DFT results

Q: What does PBEsol give for Li2La2Ti3O10 in I4/mmm?
A: The unit-cell volume is 385.9 Å³, the number of atoms in the cell is 34 and the volume per atom is 11.35 Å³.

Q: What does r2SCAN give for LaBS3O12 in #15?
A: The unit-cell volume is 1837 Å³ and the number of formula units Z is 8.

Task: estimate the SevenNet-l3i5 (machine-learned potential) result for HfWN2 in #174.
Answer: unit-cell volume 141.8 Å³ and number of atoms in the cell 12

Q: What does HSE03 give for Zr4SnC2As in #187?
A: The conventional cell volume (Z = 1) is 136.8 Å³ and the volume per atom is 17.10 Å³.

Task: estimate the r2SCAN result for YZrSbO6 in #162.
Answer: unit-cell volume (18 atoms) 242.6 Å³

Task: estimate the SevenNet-l3i5 (machine-learned potential) result for In2Al5 in I4/mmm.
Answer: cell volume V 273.3 Å³, number of atoms in the cell 14 and volume per atom 19.52 Å³

Task: estimate the r2SCAN result for Sr2Mg2Ta3Fe2Ni2Sb5S2 in I-4m2.
Answer: unit-cell volume 749.2 Å³ and number of atoms in the cell 36

Q: What does PBEsol give for Sr2Ag2Bi2Se3S3 in #6?
A: The volume of the conventional unit cell is 302.7 Å³ and the number of atoms in the cell is 12.

Q: What does r2SCAN give for BaTiRuO6 in #162?
A: The conventional cell volume (18 atoms) is 265.8 Å³ and the volume per atom is 14.77 Å³.

Task: estimate the PET-OMat-S (machine-learned potential) result for BaTl2 in #194.
Answer: cell volume V (6 atoms) 215.9 Å³

Task: estimate the r2SCAN result for WPt3 in #194.
Answer: volume of the conventional unit cell (Z = 2) 122.6 Å³

Task: estimate the r²SCAN+rVV10 result for SrCl2F8 in #97.
Answer: cell volume 340.1 Å³, number of formula units Z 2 and volume per atom 15.46 Å³